Q: What does DFT-r2SCAN give for rhombohedral TlAgO2 (R-3m, #166)?
A: The resistivity–mean free path product along the worst axis is 147 ×10⁻¹⁶ Ω m².

Task: estimate the rVV10 result for an atomically thin sheet of monoclinic lithium fluorosulfonate (LiSO3F) (C2/m, #12) (1 monolayer).
Answer: cleavage energy Ecl 0.25 J/m2

Q: What does r2SCAN+U+rVV10 shifted to the HSE06 gap give for monoclinic FrFeI3 (C2/c, #15)?
A: The long-wavelength index of refraction is 2.03, the ion-clamped dielectric constant is 4.10, the n at 589 nm is 2.10, the long-wavelength birefringence is 0.044, the Δn(589 nm) is 0.059 and the Abbe coefficient is 19.

Task: estimate the r2SCAN+U result for triclinic BaFeCr2O8 (P-1, #2).
Answer: Néel temperature TN 7.6 K, T_ord (mean field) 26 K, Curie–Weiss θ 19 K, magnon bandwidth 6.2 meV and fastest spin-wave speed 0.95 km s⁻¹